First-principles data

1. ordered Ru5Si0.5Ge0.5 in C2/m: PET-OMat-S (machine-learned potential) unit cell volume (24 atoms) 332.9 Å³, volume per atom 13.87 Å³